DFT results

Formula & Space group & Functional & Calculated photodiode E_g [eV] \\
\hline
benitoite-type BaSi4O9 & - & HSE06, with r2SCAN's spin-orbit correction & 6.19 \\
LiBC & P63/mmc & HSE06, without spin-orbit coupling & 1.60 \\